DFT results

r2SCAN meta-GGA gives Zn4Cu5Ta [P4/mmm] an energy above hull of 35 meV/atom, a cohesive energy of 3.40 eV/atom, a states at Fermi level of 0.35 per eV per atom, an unenhanced Sommerfeld coefficient of 8.3 mJ/(mol K²), a density of 9.78 g/cm³ and a formation energy with spin-orbit coupling of -0.069 eV/atom.